Calculated properties

monoclinic Li2MgUS4 [P2/m] / r2SCAN meta-GGA / energy above the ground-state hull: 15 meV atom⁻¹ / cohesive energy Ec: 4.44 eV per atom / theoretical density: 4.32 g/cc
monoclinic Cs4AuHF2 [P2/m] / r²SCAN+rVV10 / energy above the ground-state hull: 69 meV atom⁻¹ / cohesive energy Ec: 2.93 eV per atom / theoretical density: 4.98 g/cc / formation enthalpy with spin-orbit coupling: -1.531 eV per atom
monoclinic Au2IBr [P2/c] / r²SCAN+rVV10 / energy above the ground-state hull: 35 meV atom⁻¹ / cohesive energy Ec: 2.69 eV per atom / theoretical density: 8.22 g/cc / formation enthalpy with spin-orbit coupling: -0.011 eV per atom
orthorhombic BaSn2O3 [Pca2_1] / r²SCAN+rVV10 / energy above the ground-state hull: 140 meV atom⁻¹ / cohesive energy Ec: 4.94 eV per atom / theoretical density: 5.97 g/cc / formation enthalpy with spin-orbit coupling: -1.986 eV per atom
CsCu2F7 [C2/c] / r2SCAN meta-GGA / energy above the ground-state hull: 66 meV atom⁻¹ / cohesive energy Ec: 3.38 eV per atom / theoretical density: 4.23 g/cc
Rb2PdICl3 [Amm2] / r²SCAN+rVV10 / energy above the ground-state hull: 24 meV atom⁻¹ / cohesive energy Ec: 3.16 eV per atom / theoretical density: 3.62 g/cc / formation enthalpy with spin-orbit coupling: -1.517 eV per atom
Tl2ZnGeTe4 [I-42m] / r²SCAN+rVV10 / energy above the ground-state hull: 0.0 meV atom⁻¹ / cohesive energy Ec: 2.88 eV per atom / theoretical density: 7.21 g/cc / formation enthalpy with spin-orbit coupling: -0.288 eV per atom
monoclinic Zr2CuAuIn2 [Pm] / r2SCAN meta-GGA / energy above the ground-state hull: 16 meV atom⁻¹ / cohesive energy Ec: 4.38 eV per atom / theoretical density: 8.75 g/cc / formation enthalpy with spin-orbit coupling: -0.484 eV per atom
rhombohedral Fr2LiPd3F12 [R-3m] / r2SCAN meta-GGA / energy above the ground-state hull: 13 meV atom⁻¹ / theoretical density: 5.59 g/cc / formation enthalpy with spin-orbit coupling: -2.077 eV per atom
Ba3Th2ZrAs6 [C2/m] / r²SCAN+rVV10 / energy above the ground-state hull: 21 meV atom⁻¹ / cohesive energy Ec: 5.13 eV per atom / theoretical density: 6.53 g/cc / formation enthalpy with spin-orbit coupling: -1.488 eV per atom
monoclinic CuCrRuO6 [Cc] / r²SCAN+U / energy above the ground-state hull: 120 meV atom⁻¹ / theoretical density: 5.59 g/cc
orthorhombic K2NaCoF6 [Immm] / r²SCAN+U / energy above the ground-state hull: 0.0 meV atom⁻¹
orthorhombic SrH2 / r2SCAN meta-GGA / energy above the ground-state hull: 0.0 meV atom⁻¹ / cohesive energy Ec: 2.82 eV per atom / theoretical density: 3.34 g/cc; vs measured: cohesive energy 2.69 eV per atom, density 3.26 g/cm³ (orthorhombic)
monoclinic Na3TbHo2S6 [C2/m] / r2SCAN meta-GGA (remark: 4f levels left out) / energy above the ground-state hull: 0.0 meV atom⁻¹ / theoretical density: 4.61 g/cc
AgCrBr4 [P2/m] / r²SCAN+U+rVV10 / energy above the ground-state hull: 54 meV atom⁻¹ / theoretical density: 5.04 g/cc
monoclinic SrHf(PO4)2 [C2/m] / r2SCAN meta-GGA / energy above the ground-state hull: 9 meV atom⁻¹ / cohesive energy Ec: 6.22 eV per atom / theoretical density: 4.55 g/cc / formation enthalpy with spin-orbit coupling: -3.078 eV per atom